DFT results

cubic Cs2PbCl6(111) on rhombohedral Bi2Te3(0001)
functional: r2SCAN+rVV10
work of separation: 0.200 J/m²
shortest film–substrate distance: 3.75 Å
interface dipole potential: 0.317 eV

tetragonal KAlF4(001) on monoclinic BiVO4(010)
functional: r2SCAN+rVV10
work of separation: 0.269 J/m²
shortest film–substrate distance: 2.79 Å
interface dipole potential: -0.547 eV

monoclinic Pd5B2(201) on tetragonal Ta2Si(112)
functional: r2SCAN+rVV10
work of separation: 4.55 J/m²
shortest film–substrate distance: 1.98 Å
work function of Pd5B2 minus that of Ta2Si: 1.03 eV

R-3c Ba3W2O9(11-20) on P42/mnm GeO2(100)
functional: r2SCAN+rVV10
work of separation: 0.378 J/m²
shortest film–substrate distance: 3.04 Å
interface dipole potential: -1.35 eV

Hf(0001) on a 4H-type SiC(11−20) substrate
functional: r2SCAN+rVV10
remark: this method failed its lab check
work of separation: 4.32 J/m²
Wad (capped at 2γ_metal): 4.32 J/m²
Young's contact angle: 6 °

cubic TmAu(110) on orthorhombic SiS2(110), lattice match 2
functional: r2SCAN+rVV10
remark: this method failed a lab check: work of separation
work of separation: 0.571 J/m²

fcc Ni(100) on oP10-CrB4(101)
functional: r2SCAN+rVV10
work of separation: 4.38 J/m²
shortest film–substrate distance: 1.96 Å
work function of Ni minus that of CrB4: -0.280 eV

Td-WTe2(001) on CsCl-type NdHg(111)
functional: r2SCAN+rVV10
work of separation: 1.15 J/m²
shortest film–substrate distance: 2.99 Å
work function of WTe2 minus that of NdHg: 2.00 eV

cubic RuSi(110) on orthorhombic ScAlN2(010) [wurtzite (10-10)]
functional: r2SCAN+rVV10
work of separation: 3.12 J/m²
shortest film–substrate distance: 1.74 Å
interface dipole potential: 3.32 eV

trirutile Bi2MgO6(110) on orthorhombic BaTiO3(010)
functional: r2SCAN+rVV10
work of separation: 1.48 J/m²
shortest film–substrate distance: 2.10 Å
interface dipole potential: 1.52 eV

cubic ScSb(100) on hexagonal BN(0001)
functional: r2SCAN+rVV10
remark: this method failed a lab check: work of separation
work of separation: 0.31 J/m²

perovskite GdScO3(100) on cubic SrTiO3(110)
functional: r2SCAN+rVV10
work of separation: 2.88 J/m²
shortest film–substrate distance: 1.98 Å
interface dipole potential: -0.27 eV

perovskite LaRhO3(100) on trigonal Si3N4(10-10)
functional: r2SCAN+rVV10
work of separation: 4.11 J/m²
shortest film–substrate distance: 1.65 Å
interface dipole potential: -3.12 eV

chalcopyrite MgGeP2(110) on orthorhombic LaAsTe(100)
functional: r2SCAN+rVV10
work of separation: 0.918 J/m²
shortest film–substrate distance: 2.73 Å
interface dipole potential: 2.13 eV

CrB-type NiB(010) on cubic HfO2(111)
functional: r2SCAN+rVV10
remark: this method failed a lab check: work of separation
work of separation: 0.90 J/m²

rhombohedral TlBiS2(01-12) on hexagonal ZnS(10-10)
functional: r2SCAN+rVV10
work of separation: 0.59 J/m²
shortest film–substrate distance: 2.29 Å
interface dipole potential: -0.46 eV

I4/mcm CoSn2(101) on Fd-3m C(100)
functional: r2SCAN+rVV10
remark: this method failed a lab check: work of separation
work of separation: 2.44 J/m²

F-43m AlP(110) on Cc Cu2GeS3(010)
functional: r2SCAN+rVV10
work of separation: 1.95 J/m²
shortest film–substrate distance: 2.23 Å
interface dipole potential: -0.465 eV

trigonal MgCl2(0001) on cubic Rb2PtCl6(111)
functional: r2SCAN+rVV10
work of separation: 0.206 J/m²
shortest film–substrate distance: 3.63 Å
interface dipole potential: -0.0854 eV

orthorhombic FeAl3Si2(001) on defect chalcopyrite ZnIn2Te4(100)
functional: r2SCAN+rVV10
remark: this method failed a lab check: work of separation
work of separation: 1.21 J/m²

tetragonal ZrAl3(001) on trigonal CaZn2As2(10-11)
functional: r2SCAN+rVV10
remark: this method failed a lab check: work of separation
work of separation: 1.46 J/m²

cubic Cs2PtCl6(110) on tetragonal AgInSe2(110)
functional: r2SCAN+rVV10
work of separation: 0.178 J/m²
shortest film–substrate distance: 2.74 Å
interface dipole potential: 0.0673 eV

P-4m2 AlInAs2(100) [zincblende (110)] on R-3m Ba3V2O8(0001)
functional: r2SCAN+rVV10
work of separation: 0.239 J/m²
shortest film–substrate distance: 3.45 Å
interface dipole potential: 0.508 eV

body-centered tetragonal In(101) on tetragonal LaCuOSe(100)
functional: r2SCAN+rVV10
remark: this method failed a lab check: work of separation
work of separation: 0.76 J/m²